- ZrPt2Si3 [I4/mmm]: optPBE-vdW unit cell volume (24 atoms) 405.0 Å³, volume per atom 16.87 Å³
- rhombohedral LiZnSH [R-3m, No. 166]: MS0 unit cell volume (hexagonal axes) 348.9 Å³, number of formula units Z 6